Within r2SCAN meta-GGA, CoNi14Pt (space group Amm2, no. 38) is found to have a states at the Fermi level per eV per atom of its element (Co 3d) of 1.16, a states at the Fermi level per eV per atom of its element (Ni 3d) of 1.06 and a states at the Fermi level per eV per atom of its element (Pt 5d) of 0.38.

Within r2SCAN meta-GGA, ScRu2Al (space group Imm2, no. 44) is found to have a states at the Fermi level per eV per atom of its element (Sc 3d) of 0.33, a states at the Fermi level per eV per atom of its element (Ru 4d) of 0.75 and a states at the Fermi level per eV per atom of its element (Al 3p) of 0.12.

La3Pt13B2 (space group P6/mmm, no. 191) was studied in r2SCAN meta-GGA, where its states at the Fermi level per eV per atom of its element (La 5d) equals 0.19, its states at the Fermi level per eV per atom of its element (La 4f) equals 0.039, its states at the Fermi level per eV per atom of its element (Pt 5d) equals 0.84 and its states at the Fermi level per eV per atom of its element (B 2p) equals 0.15.

Within r2SCAN meta-GGA, V3Mn2Al2 (space group R-3m, no. 166) is found to have a states at the Fermi level per eV per atom of its element (V 3d) of 0.30, a states at the Fermi level per eV per atom of its element (Mn 3d) of 0.17 and a states at the Fermi level per eV per atom of its element (Al 3p) of 0.052.

CaAu2In2 (space group Pnma, no. 62) was studied in r2SCAN meta-GGA, where its states at the Fermi level per eV per atom of its element (Ca 3d) equals 0.32, its states at the Fermi level per eV per atom of its element (Au 5d) equals 0.074, its states at the Fermi level per eV per atom of its element (In 5s) equals 0.059 and its states at the Fermi level per eV per atom of its element (In 5p) equals 0.47.

Within r2SCAN meta-GGA, Sc6Rh5Ag (space group Immm, no. 71) is found to have a states at the Fermi level per eV per atom of its element (Sc 3d) of 0.41, a states at the Fermi level per eV per atom of its element (Rh 4d) of 0.35 and a states at the Fermi level per eV per atom of its element (Ag 4d) of 0.11.

Within r2SCAN meta-GGA, Mg14CoSn (space group P-6m2, no. 187) is found to have a states at the Fermi level per eV per atom of its element (Co 3d) of 0.65, a states at the Fermi level per eV per atom of its element (Sn 5s) of 0.043 and a states at the Fermi level per eV per atom of its element (Sn 5p) of 0.45.

In2Ga2Sn (space group C2/m) was studied in r2SCAN meta-GGA, where its states at the Fermi level per eV per atom of its element (In 5s) equals 0.11, its states at the Fermi level per eV per atom of its element (In 5p) equals 0.26, its states at the Fermi level per eV per atom of its element (Ga 4s) equals 0.078, its states at the Fermi level per eV per atom of its element (Ga 4p) equals 0.24, its states at the Fermi level per eV per atom of its element (Sn 5s) equals 0.075 and its states at the Fermi level per eV per atom of its element (Sn 5p) equals 0.35.

Within r2SCAN meta-GGA, Ti2Nb4Al3C3 (space group C2/c, no. 15) is found to have a states at the Fermi level per eV per atom of its element (Ti 3d) of 0.57, a states at the Fermi level per eV per atom of its element (Nb 4d) of 0.54, a states at the Fermi level per eV per atom of its element (Al 3p) of 0.13 and a states at the Fermi level per eV per atom of its element (C 2p) of 0.063.

Zr5Ge2Te2 (space group Cmce, no. 64) was studied in r2SCAN meta-GGA, where its states at the Fermi level per eV per atom of its element (Zr 4d) equals 0.59, its states at the Fermi level per eV per atom of its element (Ge 4s) equals 0.006, its states at the Fermi level per eV per atom of its element (Ge 4p) equals 0.075, its states at the Fermi level per eV per atom of its element (Te 5s) equals 0.008 and its states at the Fermi level per eV per atom of its element (Te 5p) equals 0.087.

TaNi2Cu (space group I4/mmm, no. 139) was studied in r2SCAN meta-GGA, where its states at the Fermi level per eV per atom of its element (Ta 5d) equals 0.89, its states at the Fermi level per eV per atom of its element (Ni 3d) equals 0.49 and its states at the Fermi level per eV per atom of its element (Cu 3d) equals 0.071.

Ni2ZrSi (space group P63/mmc) was studied in r2SCAN meta-GGA, where its states at the Fermi level per eV per atom of its element (Ni 3d) equals 0.61, its states at the Fermi level per eV per atom of its element (Zr 4d) equals 0.78 and its states at the Fermi level per eV per atom of its element (Si 3p) equals 0.39.

Within r2SCAN meta-GGA, Heusler Ru2HfSn (space group Fm-3m, no. 225) is found to have a states at the Fermi level per eV per atom of its element (Ru 4d) of 0.064, a states at the Fermi level per eV per atom of its element (Hf 5d) of 0.005, a states at the Fermi level per eV per atom of its element (Sn 5s) of 0.00 and a states at the Fermi level per eV per atom of its element (Sn 5p) of 0.005.

HfV2 (space group I4122, no. 98) was studied in r2SCAN meta-GGA, where its states at the Fermi level per eV per atom of its element (Hf 5d) equals 1.14 and its states at the Fermi level per eV per atom of its element (V 3d) equals 1.05.

Within r2SCAN meta-GGA, V6NiPt (space group Pm-3, no. 200) is found to have a states at the Fermi level per eV per atom of its element (V 3d) of 1.13, a states at the Fermi level per eV per atom of its element (Ni 3d) of 0.90 and a states at the Fermi level per eV per atom of its element (Pt 5d) of 0.27.

HfTi2P (space group Cmcm, no. 63) was studied in r2SCAN meta-GGA, where its states at the Fermi level per eV per atom of its element (Hf 5d) equals 0.58, its states at the Fermi level per eV per atom of its element (Ti 3d) equals 1.00 and its states at the Fermi level per eV per atom of its element (P 3p) equals 0.045.

Within r2SCAN meta-GGA, La2NiPtC (space group P4/mmm) is found to have a states at the Fermi level per eV per atom of its element (La 5d) of 0.50, a states at the Fermi level per eV per atom of its element (La 4f) of 0.057, a states at the Fermi level per eV per atom of its element (Ni 3d) of 0.50, a states at the Fermi level per eV per atom of its element (Pt 5d) of 0.13 and a states at the Fermi level per eV per atom of its element (C 2p) of 0.23.

Within r2SCAN meta-GGA, Rh3Te4 (space group C2/m) is found to have a states at the Fermi level per eV per atom of its element (Rh 4d) of 0.44, a states at the Fermi level per eV per atom of its element (Te 5s) of 0.030 and a states at the Fermi level per eV per atom of its element (Te 5p) of 0.34.

La3ScIn2 (space group Ibam, no. 72) was studied in r2SCAN meta-GGA, where its states at the Fermi level per eV per atom of its element (La 5d) equals 0.60, its states at the Fermi level per eV per atom of its element (La 4f) equals 0.064, its states at the Fermi level per eV per atom of its element (Sc 3d) equals 0.53, its states at the Fermi level per eV per atom of its element (In 5s) equals 0.015 and its states at the Fermi level per eV per atom of its element (In 5p) equals 0.36.

Sc4SbTe4 (space group C2/m) was studied in r2SCAN+rVV10, where its states at the Fermi level per eV per atom of its element (Sc 3d) equals 0.57, its states at the Fermi level per eV per atom of its element (Sb 5s) equals 0.001, its states at the Fermi level per eV per atom of its element (Sb 5p) equals 0.044, its states at the Fermi level per eV per atom of its element (Te 5s) equals 0.001 and its states at the Fermi level per eV per atom of its element (Te 5p) equals 0.050.

La2PtCu3 (space group Pmm2) was studied in r2SCAN meta-GGA, where its states at the Fermi level per eV per atom of its element (La 5d) equals 1.16, its states at the Fermi level per eV per atom of its element (La 4f) equals 0.11, its states at the Fermi level per eV per atom of its element (Pt 5d) equals 0.18 and its states at the Fermi level per eV per atom of its element (Cu 3d) equals 0.087.

CaInAl (space group P-6m2, no. 187) was studied in r2SCAN meta-GGA, where its states at the Fermi level per eV per atom of its element (Ca 3d) equals 0.45, its states at the Fermi level per eV per atom of its element (In 5s) equals 0.034, its states at the Fermi level per eV per atom of its element (In 5p) equals 0.30 and its states at the Fermi level per eV per atom of its element (Al 3p) equals 0.33.

Within r2SCAN meta-GGA, HfGe2 (space group Fddd, no. 70) is found to have a states at the Fermi level per eV per atom of its element (Hf 5d) of 0.52, a states at the Fermi level per eV per atom of its element (Ge 4s) of 0.025 and a states at the Fermi level per eV per atom of its element (Ge 4p) of 0.17.

Within r2SCAN meta-GGA, Zr3MnB7 (space group Cmcm, no. 63) is found to have a states at the Fermi level per eV per atom of its element (Zr 4d) of 0.35, a states at the Fermi level per eV per atom of its element (Mn 3d) of 0.71 and a states at the Fermi level per eV per atom of its element (B 2p) of 0.070.

Within r2SCAN+rVV10, Ni2FeSe3 (space group P21/m, no. 11) is found to have a states at the Fermi level per eV per atom of its element (Ni 3d) of 0.83, a states at the Fermi level per eV per atom of its element (Fe 3d) of 0.43 and a states at the Fermi level per eV per atom of its element (Se 4p) of 0.41.

Within r2SCAN meta-GGA, MgPt2Al9 (space group I41/amd, no. 141) is found to have a states at the Fermi level per eV per atom of its element (Pt 5d) of 0.13 and a states at the Fermi level per eV per atom of its element (Al 3p) of 0.17.

Within r2SCAN meta-GGA, Sc3Pd4In2 (space group P-3m1, no. 164) is found to have a states at the Fermi level per eV per atom of its element (Sc 3d) of 0.86, a states at the Fermi level per eV per atom of its element (Pd 4d) of 0.27, a states at the Fermi level per eV per atom of its element (In 5s) of 0.032 and a states at the Fermi level per eV per atom of its element (In 5p) of 0.63.

Within r2SCAN meta-GGA, Sc2TaCo3 (space group Cmmm) is found to have a states at the Fermi level per eV per atom of its element (Sc 3d) of 0.24, a states at the Fermi level per eV per atom of its element (Ta 5d) of 0.48 and a states at the Fermi level per eV per atom of its element (Co 3d) of 0.14.

Within r2SCAN meta-GGA, AgZn8Ga2 (space group C2/m, no. 12) is found to have a states at the Fermi level per eV per atom of its element (Ag 4d) of 0.031, a states at the Fermi level per eV per atom of its element (Zn 3d) of 0.006, a states at the Fermi level per eV per atom of its element (Ga 4s) of 0.052 and a states at the Fermi level per eV per atom of its element (Ga 4p) of 0.34.

Within r2SCAN meta-GGA, AgZnGa2 (space group P4/mmm, no. 123) is found to have a states at the Fermi level per eV per atom of its element (Ag 4d) of 0.070, a states at the Fermi level per eV per atom of its element (Zn 3d) of 0.010, a states at the Fermi level per eV per atom of its element (Ga 4s) of 0.11 and a states at the Fermi level per eV per atom of its element (Ga 4p) of 0.30.

Within r2SCAN meta-GGA, YGe (space group Cmcm, no. 63) is found to have a states at the Fermi level per eV per atom of its element (Y 4d) of 0.65, a states at the Fermi level per eV per atom of its element (Ge 4s) of 0.012 and a states at the Fermi level per eV per atom of its element (Ge 4p) of 0.18.

Ag3RhF8 (space group C222, no. 21) was studied in r2SCAN meta-GGA, where its states at the Fermi level per eV per atom of its element (Ag 4d) equals 0.23, its states at the Fermi level per eV per atom of its element (Rh 4d) equals 1.27 and its states at the Fermi level per eV per atom of its element (F 2p) equals 0.12.